Computed values

compound & symmetry & theory & result \\
\hline
Sc$_{4}$MgRhIr$_{2}$ & R-3m, no. 166 & r²SCAN & distance between the nearest scandium and rhodium atoms 2.73 Å; distance between the nearest scandium and iridium atoms 2.78 Å; distance between the nearest scandium and magnesium atoms 2.87 Å \\
Sm$_{3}$SbO$_{3}$ & C2/m, no. 12 & r²SCAN & distance between the nearest samarium and oxygen atoms 2.25 Å; distance between the nearest samarium and antimony atoms 3.24 Å \\